Y3Sc4AlN8 in Pm by DFT-PBE -> cell volume (Z = 1) 200.0 Å³
Sr$_2$MnGe$_2$O$_8$ in P4bm by PBE+U -> conventional cell volume 391.8 Å³, number of atoms in the cell 26, volume per atom 15.07 Å³
VW2MoSi8 in P2/m by DFT-PBE -> unit cell volume (Z = 1) 161.5 Å³
W$_2$GaC in R3m by MACE-MPA-0 (machine-learned potential) -> cell volume V (hexagonal axes) 157.6 Å³, number of formula units Z 3
FeSi2 in C2/m by DFT-PBEsol -> conventional cell volume 143.4 Å³, number of formula units Z 4
CdAlSiAs$_3$ in Cm by r2SCAN+rVV10 -> volume of the unit cell 280.9 Å³, number of atoms in the cell 12
Cu$_2$CoF$_9$ in P$\bar{3}$m1 by r2SCAN+U -> unit cell volume 158.0 Å³, number of atoms in the cell 12, volume per atom 13.17 Å³
RhNaTl2F6 in Fm-3m by vdW-DF-cx -> volume of the conventional unit cell (40 atoms) 613.1 Å³
TlAuAs$_2$ in P4/mmm by DFT-PBE -> unit cell volume (4 atoms) 95.19 Å³, volume per atom 23.80 Å³
V$_2$O$_5$ in I2$_1$3 by DFT (r2SCAN) -> unit cell volume (Z = 4) 811.4 Å³
hexagonal close-packed Ti by DFT-PBEsol -> cell volume V 33.43 Å³, number of atoms in the cell 2
Si2O3F2 in Fdd2 by DFT (r2SCAN) -> cell volume 840.0 Å³, number of formula units Z 8